DFT results

RuCoMnSb (F-43m) by r²SCAN -> stiffness matrix element C11 246 GPa, stiffness matrix element C12 158 GPa, stiffness matrix element C44 108 GPa
Cr₂ZnCuBa₂F₁₄ (C2/c) by r2SCAN+U -> energy separation to the next valence band of the same spin 0.00 eV, energy offset to the valence-band maximum of the other spin channel 0.96 eV
K₂O(110) (Fm-3m) on a HfPdSn(110) (F-43m) substrate by r2SCAN+rVV10 -> work of separation (WoS) 2.47 J m-2, shortest interfacial contact distance 1.96 Å, interfacial dipole energy -4.76 eV
InCa₂ (P6₃/mmc) by r²SCAN -> n(In 5s) per atom summed over filled states 1.6, E_F-referenced center of mass of the occupied In 5s partial DOS -5.14 eV, n(In 5p) per atom summed over filled states 3.5, E_F-referenced center of mass of the occupied In 5p partial DOS -1.03 eV
Cr4SnSe8 (R-3m), 119Sn Mössbauer spectrum by r²SCAN -> isomeric shift of Sn referred to CaSnO₃ or SnO₂ 2.90 mm/s, QS(Sn) 0.25 mm/s, V_zz(Sn) -2.98 ×10²¹ V/m², (V_xx − V_yy)/V_zz at the Sn site 0.00
Rh₃VLa₂As₄ (P-4m2) by r²SCAN -> formation enthalpy -1.04 eV atom⁻¹
VNi₂S₃ (P2₁/m) by r2SCAN + SOC -> MCA constant 0.21 MJ/m³, magnetocrystalline anisotropy (MCA) 0.042 meV per magnetic atom
Pd₆MnAs (P4/mmm) by r²SCAN -> density of electronic states at ε_F 0.59 per eV per atom
Pb₃Ba₅Cl (C2/m) by r²SCAN -> free-carrier plasma frequency 0.78 eV, Fermi velocity v_F (rms) 2.98 ×10⁵ m/s, ρ·λ 244 ×10⁻¹⁶ Ω m², ħω_p,min 0.57 eV, highest plasma frequency ω_p in any direction 0.90 eV, resistivity scaling figure of merit ρλ for the best axis 192 ×10⁻¹⁶ Ω m²
Tl₂MgC₂O₆ (R-3) by r2SCAN+rVV10 -> calculated minimum vertical band gap in the presence of SOC 3.58 eV
ZnBa (Cmcm) by r²SCAN -> cohesive energy per atom 1.94 eV atom⁻¹, crystallographic density D_x 4.83 g/cc
CaAlF5 (P21/c), (001) surface, ending in F over F and Al, from the bulk band edges by r²SCAN -> surface electron affinity (EA) 0.84 eV
rock-salt VN (Fm-3m) by AM05 -> bulk modulus B 347 GPa [lab value: VN (B1, Fm-3m): bulk modulus = 268 GPa (film on MgO substrate)]
carbon replacing germanium or silicon at the interface of NiSi₀.₅Ge₀.₅(10-1) on Si₀.₅Ge₀.₅(111), 0.94×10¹⁴ per cm² by r²SCAN (remark: another sort of site lies lower; a nearly equal site gives another shift; an idealized interface; this method failed its lab check) -> segregation energy from bulk Si₀.₅Ge₀.₅ -0.46 eV, segregation energy from bulk NiSi₀.₅Ge₀.₅ -1.56 eV, n-type SBH modulation by the interfacial dopant, relative to the undoped contact 0.00 eV
GaV (Cmcm), +0.75% biaxial strain in the (001) plane by r²SCAN -> lowest optical phonon frequency at Γ (imaginary shown as negative) -38.81 cm^-1
Al₂GaSb₃ (P3m1), at 6 GPa by RS-DDH -> calculated bandgap 1.34 eV
CeCaRbBr₆ (P-31c) by r2SCAN+U -> formation enthalpy -2.22 eV atom⁻¹
UCeSr₂O₆ (P2₁/c) by r2SCAN+U -> n(U 5f) per atom summed over filled states 2.6, mean energy of the filled uranium 5f states measured from the valence band edge -3.13 eV, n(O 2p) per atom summed over filled states 4.9, mean energy of the filled oxygen 2p states measured from the valence band edge -4.37 eV
Cu₄IrTi (F-43m) by PET-MAD-S 1.6 (machine-learned potential) -> lowest optical phonon frequency at Γ (imaginary shown as negative) 99.31 cm^-1
ordered MoS₀.₅Se₁.₅ (C2/m) by r2SCAN+D3(BJ) -> average distance from S to its 3 nearest neighbors 2.406 Å
Ga4Ge2SeS (I-4) by SOGGA11-X -> calculated bandgap 2.69 eV
YOI/WSeTe bilayer by HSE06 with r2SCAN's spin-orbit shift -> calculated energy gap of WSeTe 1.49 eV, calculated energy gap of YOI 4.44 eV
TiIrPdGa (I-4m2) by r²SCAN -> n(Ga 4s) per atom summed over filled states 1.2, E_F-referenced center of mass of the occupied Ga 4s partial DOS -7.70 eV, n(Ga 4p) per atom summed over filled states 2.5, E_F-referenced center of mass of the occupied Ga 4p partial DOS -4.11 eV
MnNaK₂F₆ (I4/mmm) by r2SCAN+U -> V_zz(K) 0.69 ×10²¹ V/m², (V_xx − V_yy)/V_zz at the K site 0.00, K quadrupolar coupling magnitude 1.00 MHz, highest-frequency K NQR line 0.501 MHz, V_zz(Na) -0.61 ×10²¹ V/m², (V_xx − V_yy)/V_zz at the Na site 0.00
Sn₆Hf₅Sc₅ (Amm2) by r²SCAN -> n(Sn 5p) per atom summed over filled states 3.2, E_F-referenced center of mass of the occupied Sn 5p partial DOS -2.79 eV
Ba2Ti7O16 (R-3) by r²SCAN -> mean Ba Bader volume 20.4 Å^3, mean Ti Bader volume 7.0 Å^3, mean O Bader volume 11.8 Å^3
Mg₂GeSiN₄ (Pmn2₁) by r²SCAN -> E_nonpolar − E_polar 242 meV atom⁻¹
ZnAgCsS₂ (Cmme) by r2SCAN+rVV10 -> n(Cs 5p) per atom summed over filled states 6.0, mean energy of the filled cesium 5p states measured from the valence band edge -8.39 eV, n(Ag 4d) per atom summed over filled states 9.8, mean energy of the filled silver 4d states measured from the valence band edge -3.62 eV, n(Zn 3d) per atom summed over filled states 10, mean energy of the filled zinc 3d states measured from the valence band edge -6.28 eV
KO₃ (I4/mcm) by r²SCAN -> largest local spin moment inside an integration sphere 0.30 μ_B, splitting between spin-up and spin-down bands averaged over the top 1 eV of filled states 0.009 eV, average spin splitting within 1 eV above the conduction band minimum 0.009 eV, energy by which the best altermagnetic configuration is favored over the best non-altermagnetic one 0.2 meV per magnetic atom
Pt₆Pd₅Nb (Immm) by r²SCAN -> V/N 15.2 A^3/atom
GeSe(100) (Pnma)/WSe₂(0001) (P6₃/mmc) heterointerface, fit 2 by r2SCAN+rVV10 with HSE06 band edges -> valence band lineup (GeSe measured from WSe₂) 0.225 eV, conduction band lineup (GeSe measured from WSe₂) 0.141 eV
PtCuBiS₃ (P2₁2₁2₁) by r2SCAN + SOC (remark: The undoped crystal's own electrons and holes change the coefficient by 10 μV/K or more up to 10¹⁹ per cm³ at 600 K and up to 10²⁰ at 900 K, and the second set's often at heavier doping and lower temperature too. Those values, of which some even have their sign reversed, hang on the gap, and on giving electrons and holes the same relaxation time. r2SCAN usually makes a gap too narrow) -> undoped electrical conductivity over relaxation time along the c axis at 300 K 0.00027 ×10¹⁸ per Ω m s, undoped electrical conductivity over relaxation time along the c axis at 600 K 0.079 ×10¹⁸ per Ω m s, undoped electrical conductivity over relaxation time along the c axis at 900 K 0.63 ×10¹⁸ per Ω m s